Calculated properties

compound  symmetry  method  result
TlAl3P2S2  I-4m2  rev-vdW-DF2  cell volume 353.0 Å³; number of formula units Z 2
triclinic YBr2Cl  P1, No. 1  HSE06+D3(BJ)  cell volume (Z = 2) 255.4 Å³
tetragonal TiAuSi2  P4/mmm, No. 123  HISS+SOC  cell volume (4 atoms) 58.63 Å³
CrNb2CN2  P-3m1  DFT (PBEsol)  cell volume 60.08 Å³; number of formula units Z 1
2H-AgNiO2  P63/mmc  r2SCAN meta-GGA  cell volume 90.48 Å³; number of formula units Z 2
triclinic ordered In0.25Al0.5Ga0.25P0.75Sb0.25  P1, No. 1  DFT (PBEsol)  cell volume 376.1 Å³; number of atoms in the cell 16
orthorhombic PbCd2SnS4  Pmmm, No. 47  r2SCAN meta-GGA  cell volume 183.0 Å³; number of formula units Z 1; volume per atom 22.87 Å³
YPt2SnP  P4/nmm  r2SCAN meta-GGA  cell volume 195.4 Å³; number of formula units Z 2
monoclinic PbAu3O6  C2/m, No. 12  r2SCAN meta-GGA  cell volume (Z = 2) 294.8 Å³
monoclinic (CH3Cl)2(Cl2)  C2/m, No. 12  rev-vdW-DF2  cell volume 379.4 Å³; number of atoms in the cell 24
RhAgZn6  Pmm2  r2SCAN meta-GGA  cell volume 112.7 Å³; number of formula units Z 1
Cs2AgCl  Cmcm  DFT (PBEsol)  cell volume (Z = 4) 678.5 Å³; volume per atom 42.40 Å³